According to DFT (PBE), Mo1 Re3 S4 Sb2 (space group Pm) has a mean interatomic distance between molybdenum and its 3 nearest neighbouring atoms of 2.371 angstrom and a mean interatomic distance between rhenium and its 3 nearest neighbouring atoms of 2.360 angstrom.